First-principles data

At the DFT (r2SCAN) level, tetragonal Ga2SnS (space group I-42d, No. 122) shows a conventional cell volume (Z = 4) of 400.0 Å³.

At the DFT (PBEsol) level, rutile vanadium dioxide (space group P42/mnm, No. 136) shows a conventional cell volume of 57.67 Å³ and a number of atoms in the cell of 6.

According to DFT (r2SCAN), rhombohedral BeCd6Se5Te2 (space group R3m, No. 160) has a conventional cell volume (hexagonal axes, Z = 3) of 1212 Å³.

At the DFT (LDA) level, orthorhombic MgCdZn2O4 (space group Pmm2, No. 25) shows a conventional cell volume of 99.25 Å³ and a number of formula units Z of 1.